{"compound": "Mg2MnAsO6", "space_group": "P1", "method": "r2SCAN+U", "vibrational entropy at 50 K [J/(mol K)]": 3, "vibrational entropy at 100 K [J/(mol K)]": 21, "vibrational entropy at 200 K [J/(mol K)]": 83, "vibrational entropy at 298 K [J/(mol K)]": 145, "vibrational entropy at 600 K [J/(mol K)]": 290, "vibrational entropy at 1000 K [J/(mol K)]": 410}
{"compound": "trigonal Mn2AgK3Cl9", "space_group": "P-3m1", "method": "r2SCAN+U+rVV10", "distance to the convex hull [meV/atom]": 20, "density of states at the Fermi level [per eV per atom]": 0.13, "unrenormalized Sommerfeld coefficient γ0 [mJ/(mol K²)]": 4.7, "density [g/cc]": 2.90}
{"compound": "cubic ZnMg3O4", "space_group": "Pm-3m", "method": "first-order quasi-harmonic phonons in HSE06 (with r2SCAN's k-mesh correction)", "Reuss bulk modulus BR at room temperature (HSE06) [GPa]": 163.1, "mean αL (HSE06, 300–1000 K) [×10⁻⁶ K⁻¹]": 13.71, "αL (directional avg., 300 K, HSE06) [×10⁻⁶ K⁻¹]": 11.7, "average Grüneisen parameter at room temperature (HSE06)": 1.72, "specific heat at constant pressure at room temperature calculated with HSE06 [J/(mol K)]": 157.6, "rate of pressure rise with temperature at constant volume (HSE06, 300 K) [MPa/K]": 5.82}
{"compound": "triclinic CrAg2Br6", "space_group": "P-1", "method": "r2SCAN+U+rVV10", "distance to the convex hull [meV/atom]": 25, "density of states at the Fermi level [per eV per atom]": 0.38, "unrenormalized Sommerfeld coefficient γ0 [mJ/(mol K²)]": 8.10, "density [g/cc]": 5.18}